{"compound": "cubic AgAt", "space_group": "F-43m", "method": "r2SCAN+rVV10", "nearest neighbours (Ag–At) [Å]": 2.90}
{"compound": "tetragonal CoHf4Pt", "space_group": "I422", "method": "DFT-r2SCAN", "nearest neighbours (Co–Pt) [Å]": 2.74, "nearest neighbours (Hf–Co) [Å]": 2.76}